Computed values

V4Sn2CN in P-3m1, No. 164 was studied in DFT-r2SCAN, where its worst-axis ρ0λ equals 46.7 ×10⁻¹⁶ Ω m².

Within DD-RSH-CAM, Ga2Al4P5As in P3m1 (-1.5% biaxial strain in the (0001) plane) is found to have a calculated Eg^dir of 2.820 eV and a median ħω of optical transitions of 5.688 eV.